First-principles data

[r2SCAN with HSE06 band edges] MgZn3O4 (Cm), Mg vacancy, in the growth that favours it most (remark: further charges may be stable): charge-state +3 formation energy (EF at the VB maximum) = 4.70 eV, charge-state +2 formation energy (EF at the VB maximum) = 3.73 eV, charge-state +1 formation energy (EF at the VB maximum) = 4.45 eV, charge-state -1 formation energy (EF at the VB maximum) = 5.28 eV, charge-state -2 formation energy (EF at the VB maximum) = 7.08 eV
[r2SCAN+rVV10 shifted to the HSE06 gap] C22H12F8N6NiO2 (P-1): n∞ = 1.86, optical permittivity ε_opt = 3.45, refractive index at a wavelength of 589 nm = 1.95, optical birefringence (λ → ∞) = 0.548, birefringence Δn at 589 nm = 0.691, Abbe coefficient = 8.5
[r2SCAN] Nb5Rh4Ir (P4/mmm): N(EF) = 0.80 per eV per atom
[r2SCAN+rVV10] La2SiO5(100) on a SrO(100) substrate: work of separation = 1.15 J/m^2, d_min (film–substrate) = 2.42 angstrom, interfacial dipole = 0.0767 eV